{"compound": "Ir1 Zn4", "space_group": "Im3̄m", "system": "Ir-193 Mossbauer data", "method": "r²SCAN", "isomer shift (IS) at the Ir site relative to Ir metal [mm/s]": 0.46, "iridium quadrupole splitting Δ [mm/s]": 0.00}
{"compound": "Ba6 Ir1 Pt2", "space_group": "R3̄", "system": "Ir-193 Mossbauer data", "method": "r²SCAN", "isomer shift (IS) at the Ir site relative to Ir metal [mm/s]": 2.84}
{"compound": "Cr1 Ge1 Ir1 Mn1", "space_group": "F4̄3m", "system": "Ir-193 Mossbauer data", "method": "r²SCAN", "isomer shift (IS) at the Ir site relative to Ir metal [mm/s]": -0.35, "iridium quadrupole splitting Δ [mm/s]": 0.00}
{"compound": "Ca1 Ir1 Pd1", "space_group": "Imma", "system": "Ir-193 Mossbauer data", "method": "r²SCAN", "isomer shift (IS) at the Ir site relative to Ir metal [mm/s]": 1.39}
{"compound": "CrIrAl5", "space_group": "P4/mmm", "system": "193Ir Mössbauer spectrum", "method": "r²SCAN", "isomer shift (IS) at the Ir site relative to Ir metal [mm/s]": 0.77}
{"compound": "Ca1 Ge2 Ir1 Pd1", "space_group": "I4̄m2", "system": "Ir-193 Mossbauer data", "method": "r²SCAN", "isomer shift (IS) at the Ir site relative to Ir metal [mm/s]": -0.51}
{"compound": "Ir1 Ni7 Zn4", "space_group": "P1̄", "system": "Ir-193 Mossbauer data", "method": "r²SCAN", "isomer shift (IS) at the Ir site relative to Ir metal [mm/s]": 0.92}
{"compound": "Ir2 La3 O1", "space_group": "C2/c", "system": "Ir-193 Mossbauer data", "method": "r²SCAN", "isomer shift (IS) at the Ir site relative to Ir metal [mm/s]": 2.62}